Computed values

tetragonal BaMn2Sb2 [#139] | DFT-HSE06 | E_f -0.78 eV atom⁻¹
orthorhombic ordered In0.6Ga0.2Al0.2P [#44] | optB88-vdW (remark: doubtful: it includes the strain energy of another functional's geometry) | E_f -0.35 eV atom⁻¹
monoclinic TiHf2S5Se [#8] | PET-OMat-S+D3(BJ) (machine-learned potential) | E_f -1.54 eV atom⁻¹
cubic V6RhGe [#200] | DFT-r2SCAN | E_f -0.35 eV atom⁻¹
rhombohedral Li2TlNpO6 [#146] | DFT-r2SCAN | E_f -2.05 eV atom⁻¹
Sr2Pd2Zn [C2/c] | DFT-r2SCAN | E_f -0.61 eV atom⁻¹
GdBiSn2O7 [#227], random solid solution | DFT-r2SCAN (remark: The cell didn't keep the structure that is given, since the atoms of one kind of site moved 0.21 Å together, so its values are those of a distorted form) | E_f -2.21 eV atom⁻¹
LaNiSn [P-62m] | DFT-r2SCAN | E_f -0.64 eV atom⁻¹